First-principles data

crystal  space group  method  result
CuFeS₂O₈  C2/m  DFT (PBEsol)  unit cell volume (Z = 2) 276.1 Å³; volume per atom 11.50 Å³
MoCoNi2Si5  Imm2  DFT (PBEsol)  unit cell volume (Z = 2) 238.6 Å³
Mg₃Pt₂Ga₄  C2/m  SevenNet-0 (machine-learned potential)  unit cell volume (Z = 2) 311.0 Å³
AgZn₂InSe₄  I4̄2m  DFT (PBEsol)  unit cell volume 395.2 Å³; number of atoms in the cell 16
Al4C2Sn  R3m  vdW-DF-cx  unit cell volume (hexagonal axes) 329.4 Å³; number of formula units Z 3
MnRu₂Bi  Immm  HSE12s  unit cell volume 126.5 Å³; number of formula units Z 2; volume per atom 15.81 Å³
beta-gallium(II) sulfide  P6₃/mmc  DFT-LDA  unit cell volume (Z = 4) 166.0 Å³
Ru₂AsSi  Fm3̄m  DFT-LDA  unit cell volume 208.5 Å³; number of formula units Z 4
Ta₃Nb₃Si₂  R32  DFT (PBEsol)  unit cell volume (hexagonal axes) 390.2 Å³; number of atoms in the cell 24
BaPd₂Sb₂  P4/mmm  DFT (r2SCAN)  unit cell volume 129.5 Å³; number of formula units Z 1; volume per atom 25.89 Å³
In₂GaPAs₂  Imm2  DFT (PBEsol)  unit cell volume (Z = 2) 304.1 Å³
Sc2CoIn  P4/mmm  DFT (r2SCAN)  unit cell volume (4 atoms) 76.44 Å³
Pt (platinum)  Fm3̄m  WC  unit cell volume (4 atoms) 60.76 Å³; volume per atom 15.19 Å³
NbIn₅Al  Pmm2  DFT (r2SCAN)  unit cell volume 1814 Å³; number of formula units Z 11; volume per atom 23.56 Å³
AgCuZnSiTe₄  Pc  hybrid DFT (HSE06)  unit cell volume (16 atoms) 455.7 Å³; volume per atom 28.48 Å³
Sr₂AlGe₃  Pnma  r2SCAN+rVV10  unit cell volume (24 atoms) 607.7 Å³